PBEsol run on Zr₆Sn₂O (P4/mnc, #128), wavelength: 555, thickness: 200 finished: lowest principal plasma energy = 2.19 eV, middle principal plasma frequency normalised by the highest = 0.92, reflectance R at λ = 555 nm = 51 %, plasmonic FOM (−Re ε/Im ε) at 555 nm = 0.00, CIELAB L* = 76.7, CIELAB a* = 1
PBEsol run on TiVSi₄ (F222, #22), wavelength: 250, thickness: 10 finished: lowest principal plasma energy = 3.68 eV, middle principal plasma frequency normalised by the highest = 0.96, reflectance R at λ = 250 nm = 58 %, plasmonic FOM (−Re ε/Im ε) at 250 nm = 0.07, CIELAB L* = 76, CIELAB a* = 1